{"formula": "Ba2Cu2VF12", "sg": "P-1, triclinic", "xc": "r2SCAN+U", "computed direct gap E_g^dir [eV]": 1.56}
{"formula": "ZnFeSnO4", "sg": "Imma, orthorhombic", "xc": "GW (G0W0@HSE06)", "computed direct gap E_g^dir [eV]": 1.38, "computed E_g^SOC [eV]": 1.38, "Z_VBM": 0.75, "CBM quasiparticle weight Z": 0.84}
{"formula": "K5SbO4F2", "sg": "Amm2", "xc": "HSE06", "computed direct gap E_g^dir [eV]": 4.82, "computed E_g^SOC [eV]": 4.83, "computed lowest direct bandgap including spin-orbit interaction [eV]": 4.83}
{"formula": "C16H18OS", "sg": "P-1, triclinic", "xc": "HSE06", "computed direct gap E_g^dir [eV]": 4.84, "computed E_g^SOC [eV]": 4.82}